Calculations on Pd3HfSc (space group #12) with r2SCAN meta-GGA yield a cell volume (Z = 4) of 343.6 Å³.

With PET-OMat-S (machine-learned potential), we obtain for WZrN2 (space group #166) a cell volume (hexagonal axes) of 133.0 Å³ and a number of atoms in the cell of 12.

Calculations on Ge3AsTe4 (space group #44) with r²SCAN+rVV10 yield a cell volume of 417.0 Å³ and a number of atoms in the cell of 16.

Calculations on Mg2CdPCl3 (space group P4/mmm) with DFT (PBE) yield a cell volume (7 atoms) of 153.5 Å³ and a volume per atom of 21.93 Å³.

With r²SCAN+U, we obtain for BeFeF5 (space group C2/c) a cell volume of 358.1 Å³ and a number of atoms in the cell of 28.

With PET-OMat-S (machine-learned potential), we obtain for HfWO4 (space group C2/m) a cell volume of 352.9 Å³ and a number of formula units Z of 4.

Calculations on Ba2AsVN4 (space group #99) with DFT (PBEsol) yield a cell volume (Z = 1) of 124.1 Å³.

Calculations on double perovskite GaAgCs2Br6 (space group #225) with DFT-LDA yield a cell volume of 1159 Å³ and a number of formula units Z of 4.

Calculations on ReSn8Pt7S8 (space group #1) with r2SCAN meta-GGA yield a cell volume of 471.4 Å³ and a number of atoms in the cell of 24.

With r2SCAN meta-GGA, we obtain for MoNbBa2O6 (space group #225) a cell volume (Z = 4) of 549.6 Å³.

Calculations on Ba5SiBi2 (space group #62) with r²SCAN+rVV10 yield a cell volume (32 atoms) of 1335 Å³ and a volume per atom of 41.73 Å³.

With TM, we obtain for ZrRh2Au (space group P4/mmm) a cell volume of 63.36 Å³ and a number of atoms in the cell of 4.

With r2SCAN meta-GGA, we obtain for SnNa2Cs2Si11As10P2 (space group #6) a cell volume of 782.3 Å³ and a number of formula units Z of 1.

With DFT (PBE), we obtain for AlSbO3 (space group #12) a cell volume of 343.8 Å³ and a number of formula units Z of 4.

Calculations on CoUP2 (space group #129) with DFT (PBEsol) yield a cell volume of 120.0 Å³ and a number of formula units Z of 2.

With r2SCAN meta-GGA, we obtain for Nb2TaLiN4 (space group #51) a cell volume (Z = 2) of 161.6 Å³ and a volume per atom of 10.10 Å³.